Computed values

## RhSnS3 in P2_1/m
r²SCAN+rVV10 results
n(Rh 4d) per atom summed over filled states: 7.9
normalized first moment of the occupied Rh 4d projected density of states about E_F: -2.95 eV
n(Sn 5s) per atom summed over filled states: 1.5
normalized first moment of the occupied Sn 5s projected density of states about E_F: -6.97 eV
n(Sn 5p) per atom summed over filled states: 1.9
n(S 3p) per atom summed over filled states: 4.4

## Sc7MoB24O48 in P1
DFT-r2SCAN results
theoretical density: 2.63 g cm⁻³
energy above the convex hull of competing phases: 51 meV/atom
cohesion energy: 6.78 eV/atom